hexagonal InNb4C2Sb in P-6m2
functional: DFT-r2SCAN
2p orbital population per C atom (occupied states): 3.2
band center ε_2p − EF of occupied C states: -4.68 eV
5s orbital population per Sb atom (occupied states): 1.5
band center ε_5s − EF of occupied Sb states: -10.36 eV
5p orbital population per Sb atom (occupied states): 3.4
band center ε_5p − EF of occupied Sb states: -4.14 eV

a-Si0.91B0.09O0.69N0.84
functional: DFT-r2SCAN
remark: a learned potential made the glass
low-frequency dielectric constant: 6.256

SiAs4Se8 in F-43m
functional: a photovoltaic cell's simulation (drift-diffusion, with HSE06's gap and AMSET on r2SCAN's bands)
power conversion efficiency under 638 nm laser illumination: 21.3 %
fill factor (FF) under a 638 nm laser: 75 %
short-circuit current density Jsc normalized to laser irradiance at 638 nm: 506 mA/W
Voc (638 nm laser): 0.56 V

tetragonal HfNiAsO6 in P4_2nm
functional: r2SCAN+U
formation energy from the elements: -2.0 eV per atom

trigonal YLaGeN2O2 in P3m1
functional: MS-B86bl
calculated VBM–CBM gap: 1.9 eV

tetragonal CrCu2S4 in P-42m
functional: r2SCAN+rVV10 shifted to the HSE06 gap
calculated E_onset − Eg: 0.58 eV
direct absorption edge (α = 10 μm⁻¹): 1.93 eV
direct optical absorption coefficient α at λ = 589 nm: 24 per μm
maximum theoretical PV efficiency for a 0.5-micrometer-thick absorber (direct absorption only): 16.6 %

cubic FeZnSr2O6 in Fm-3m
functional: DFT-HSE06
maximum absolute local magnetic moment on Fe (atomic-sphere integration): 2.63 μB
maximum absolute local magnetic moment on O (atomic-sphere integration): 0.18 μB

cubic SnPtYLi in F-43m
functional: DFT-r2SCAN
mean atomic volume: 19 Å³/atom

monoclinic KAsSeS in Cc
functional: r2SCAN+rVV10
electron effective mass along the b axis: 0.32 m₀
electron effective mass along the c axis: 0.83 m₀
conduction-band effective mass along the bc-plane normal: 36 m₀

monoclinic Ba6SbS2Cl3 in C2/m, 121Sb nuclear gamma resonance (NGR) spectrum
functional: r2SCAN+rVV10
isomer shift at Sb nuclei (InSb standard): 1.13 mm/s
quadrupole coupling eQV_zz at the Sb site: -1.39 mm/s
Sb-site Vzz: 3.17 ×10²¹ V/m²
η of the EFG at Sb: 0.12

rhombohedral Al5PBi2Sb2 in R3m
functional: MACE-MPA-0 (machine-learned potential)
K0: 54 GPa

tetragonal Zn4Cu5Ta in P4/mmm
functional: DFT-r2SCAN
plasma energy ħω_p: 6.88 eV
root-mean-square Fermi velocity: 8.07 ×10⁵ m/s
ρ0λ product: 8.98 ×10⁻¹⁶ Ω m²
lowest free-carrier plasma energy: 5.32 eV
maximum plasma energy ħω_p: 7.54 eV
resistivity × MFP along the best axis: 7.46 ×10⁻¹⁶ Ω m²

monoclinic Sr(BF4)2 (strontium tetrafluoroborate) in C2/m
functional: DFT-r2SCAN
mean atoms-in-molecules (AIM) basin volume for Sr: 16.9 Å^3
mean atoms-in-molecules (AIM) basin volume for B: 1.0 Å^3
mean atoms-in-molecules (AIM) basin volume for F: 13.7 Å^3

orthorhombic Mn2Ca3Ba3N8 in P2_12_12_1
functional: DFT-r2SCAN
magnetic moment per atom: 0.1 μB/atom

RbNa2GaI4 in P2/m
functional: r2SCAN+rVV10
effective mass of holes along c*: 0.75 m₀
b-axis hole effective mass: 2.1 m₀
mh* (∥ a): 4.5 m₀

cubic AlRuMnV in F-43m, 99Ru nuclear gamma resonance (NGR) spectrum
functional: DFT-r2SCAN
δIS (Ru, rel. to Ru metal): -0.10 mm/s
quadrupole coupling eQV_zz at the Ru site: 0.00 mm/s